Calculated properties

Formula & Space group & Case & Theory & Remark & Result \\
\hline
1T-TiS2 & P-3m1 & sheet, 1 layer & r2SCAN+D3(BJ) & - & energy of cleavage 0.42 J/m² \\
CoNiCaF₆ & P4₂nm, #102 & - & r2SCAN+U & - & Curie point temperature 44 K; mean-field ordering temperature 68 K; Curie–Weiss temperature -62 K; magnon bandwidth W 17 meV; spin-wave stiffness constant D 136 meV Å²; exchange stiffness A 0.47 pJ/m \\
YAgSSe & P21 & - & r2SCAN & - & mh* (harmonic average over directions) 0.565 m0 \\
MgAs₂I₈ & P-1, #2 & - & r2SCAN+rVV10 & - & average Mg Bader charge 1.68 e; average As Bader charge 0.61 e; average I Bader charge -0.36 e \\
Sn₂In₆Ca & P-3m1, #164 & - & r2SCAN & - & resistivity × MFP, worst axis 30.7 ×10⁻¹⁶ Ω m² \\
Al₃Cu₂ & P-3m1, #164 & Ge on the Al site (GeAl) (6-fold site), 1 out of 18 & r2SCAN+SOC & - & N(E) within ~0.4 eV of EF 0.246 states/eV per atom \\
C₁₀H₁₂Br₄CuN₂ & C2/c, #15 & - & r2SCAN+rVV10 shifted to the HSE06 gap & - & computed absorption onset energy minus bandgap 0.05 eV; absorption threshold for vertical transitions at α = 10 μm⁻¹ 3.04 eV; α_dir(589 nm) 0.00 per μm; ideal solar cell efficiency for a 0.5 μm thick absorber with direct absorption only 13.9 % \\
AgIn3P2Te2 & P-4m2 & C on P's site & r2SCAN+rVV10 with HSE06 band edges & - & E(0/−1) - E_VBM 0.05 eV; E_CBM - E(0/−1) 0.68 eV \\
huntite-type YGa3(BO3)4 & R32 & - & r2SCAN & signs depend on the cell's orientation & r11^el -0.70 pm/V; r41^el 0.00 pm/V \\
WO₂Cl₂ & Pmc2₁, #26 & vanadium on the W site & r2SCAN+rVV10 with HSE06 band edges & further charges may be stable & zero-phonon line for electron capture in charge state 0 2.18 eV; dFC (electron capture, initial charge state 0) 0.97 eV; ⟨ħω⟩ (e⁻ capture, initial q = 0) 45 meV; lower bound on the electron–phonon coupling strength (Huang–Rhys S) for electron capture at defect charge 0 21.6; classical activation energy for non-radiative electron capture by a centre of charge 0 0.38 eV; free-to-bound emission peak (radiative electron capture, initial q = 0) 1.21 eV \\
Fm-3m Ni(111) on P63/mmc Co(0001) & - & - & r2SCAN+rVV10 & - & ideal work of separation 5.03 J/m²; d_min (film–substrate) 2.46 Å; work function of Ni minus that of Co -0.135 eV \\
Ti12ZnIn3 & P4/mmm & - & r2SCAN & - & magnetization M 1.10 μB/atom \\
In₆NAs₅ & Cm, #8 & neutral In-site vacancy (VIn) (site 2 of 4), 36-atom simulation cell, with respect to the elemental phases & r2SCAN+SOC & doubtful: it includes the strain energy of another functional's geometry & defect formation energy 3.61 eV \\
NbTa₄Ti₂ (010) & P-1, #2 & d_slab = 18.3 Å & vdW-DF3-opt2 & - & N(E) within ~0.2 eV of EF 1.484 states/eV per atom \\
Sn₃Eu₂O₈ & C2/m, #12 & - & r2SCAN & - & N(EF) 0.46 per eV per atom \\
Rh₄FeZrMg₂ & P4/mmm, #123 & - & r2SCAN & metallic, and in good metals electrons carry most of the heat & ratio of bulk modulus to shear modulus 2.03; longitudinal elastic wave velocity (vl) 5.73 km/s; transverse speed of sound 3.12 km/s; Debye velocity 3.48 km/s; Debye characteristic temperature 421 K; lower limit of lattice thermal conductivity 1.1 W/mK \\
MoFr₃H₈ & I-42m, #121 & - & r2SCAN & - & magnetization M 0.00 μB/atom \\
chalcopyrite ZnSiSb₂ & - & Al on the Si site (AlSi), in the growth limit that most favours this defect & r2SCAN+rVV10 with HSE06 band edges & - & defect formation energy with EF halfway between the VBM and CBM -0.37 eV \\
MAX-phase GaTi₂C & - & - & r2SCAN & - & volume 13.6 Å³ per atom \\
TiHfNS & P6₃mc, #186 & - & HSE06 & - & lowest zone-center optical phonon frequency (negative if imaginary) 86.97 1/cm \\
PaCo2Ni & P4/mmm & - & r2SCAN & - & Pa 6d partial density of states at the Fermi level per eV per Pa atom 0.12; Pa 5f partial density of states at the Fermi level per eV per Pa atom 0.18; Co 3d partial density of states at the Fermi level per eV per Co atom 0.80; Ni 3d partial density of states at the Fermi level per eV per Ni atom 0.43 \\
Ru₃Mo & Pmm2, #25 & - & BLYP & - & N(E) within ~0.2 eV of EF 0.932 states/eV per atom; average band velocity magnitude at EF 4.567 10⁵ m/s \\
V₆MgO₅F₁₉ & P1, #1 & - & r2SCAN+U+rVV10 & - & energy separation to the next valence band of the same spin 0.40 eV \\
Li₂NaSeCl & I4mm, #107 & - & r2SCAN & - & conduction-band effective mass 0.43 m0 \\